Task: estimate the DFT (PBEsol) result for Rb2InBiBr5Cl (No. 1).
Answer: conduction-band effective mass 0.33 m0

Task: estimate the DFT (PBEsol) result for AgHgSI (Pmma) (+0.8% biaxial strain in the (001) plane) (remark: doubtful: it relaxed to a cell whose proportions differ from the given one's by over 8%).
Answer: conduction-band effective mass 0.29 m0

Q: What does DFT (PBEsol) give for Mg2ZnBN3 (P63/mmc) (-1.5% biaxial strain in the (0001) plane)?
A: The conduction-band effective mass is 0.22 m0.

Task: estimate the r2SCAN+rVV10 result for K2GeSe4 (No. 14).
Answer: conduction-band effective mass 4.20 m0

Task: estimate the DFT (PBEsol) result for VPO5 (No. 135) (under uniaxial strain of +2% in the [001] direction, other dimensions fixed).
Answer: conduction-band effective mass 2.47 m0

Task: estimate the AK13 result for Ca2Ge2PAs3 (No. 5) (remark: doubtful).
Answer: conduction-band effective mass 0.61 m0

Q: What does r2SCAN+U give for Cs2ZnNiF6 (No. 166)?
A: The conduction-band effective mass is 16.00 m0.

Q: What does r2SCAN+U give for GaMoF6 (R-3)?
A: The conduction-band effective mass is 1.50 m0.

Task: estimate the r2SCAN meta-GGA result for Na2BaOsO5 (No. 71).
Answer: conduction-band effective mass 1.20 m0

Task: estimate the r2SCAN meta-GGA result for YAgF4 (No. 141).
Answer: conduction-band effective mass 0.57 m0

Task: estimate the r2SCAN+rVV10 result for C24H32N10O10Zn (P-1).
Answer: conduction-band effective mass 18.00 m0

Task: estimate the r2SCAN meta-GGA result for Na2PbPuS4 (No. 10).
Answer: conduction-band effective mass 5.30 m0

Task: estimate the r2SCAN+rVV10 result for SrTbAuTe3 (No. 63).
Answer: conduction-band effective mass 0.71 m0

Task: estimate the DFT (PBEsol) result for Cu2InBTe4 (No. 82) (remark: doubtful).
Answer: conduction-band effective mass 0.38 m0

Task: estimate the r2SCAN meta-GGA result for orthorhombic CaZrO3.
Answer: conduction-band effective mass 1.00 m0

Q: What does r2SCAN meta-GGA give for Ba3Zn3SbAs2H3 (No. 146)?
A: The conduction-band effective mass is 0.19 m0.

Task: estimate the r2SCAN+rVV10 result for C30H16CuN6O2 (No. 2).
Answer: conduction-band effective mass 1.70 m0

Q: What does DFT (PBEsol) give for Ca4BiSe2Cl (No. 139) (remark: doubtful)?
A: The conduction-band effective mass is 0.40 m0.

Task: estimate the r2SCAN+U result for brownmillerite-type La2Co2O5.
Answer: conduction-band effective mass 1.00 m0

Q: What does r2SCAN+rVV10 give for Dy2GeI2 (P-3m1)?
A: The conduction-band effective mass is 0.31 m0.

Task: estimate the r2SCAN+rVV10 result for Cs2OsO4 (No. 63).
Answer: conduction-band effective mass 11.00 m0

Q: What does r2SCAN+rVV10 give for CsAlP2Se2S5 (No. 5)?
A: The conduction-band effective mass is 0.86 m0.

Q: What does r2SCAN meta-GGA give for RbRhS2 (R-3m)?
A: The conduction-band effective mass is 0.45 m0.

Q: What does r2SCAN+rVV10 give for C11H14ClNO3S (P-1)?
A: The conduction-band effective mass is 8.20 m0.

Task: estimate the r2SCAN meta-GGA result for MgAg2ZrSe4 (No. 82).
Answer: conduction-band effective mass 0.87 m0

Q: What does r2SCAN meta-GGA give for CaScPuO6 (No. 163)?
A: The conduction-band effective mass is 20.00 m0.

Q: What does r2SCAN+U give for TlCr(SO4)2 (No. 12)?
A: The conduction-band effective mass is 8.50 m0.

Q: What does r2SCAN meta-GGA give for Na3Sc2SbSe6 (No. 12)?
A: The conduction-band effective mass is 1.60 m0.

Task: estimate the r2SCAN+D3(BJ) result for C12H16CdN2Se8 (C2/m).
Answer: conduction-band effective mass 1.32 m0

Q: What does r2SCAN meta-GGA give for Ra2PtThO6 (Fm-3m)?
A: The conduction-band effective mass is 0.75 m0.

Q: What does r2SCAN meta-GGA give for Rb3ZnB5O10 (No. 14)?
A: The conduction-band effective mass is 0.55 m0.

Task: estimate the TASK result for Al3Tl2P3S3 (Pm).
Answer: conduction-band effective mass 0.43 m0